triclinic C14H12N2Se4 (P-1) (P = 2 GPa) was studied in r²SCAN+D3(BJ), where its volume equals 11 Å³ per atom.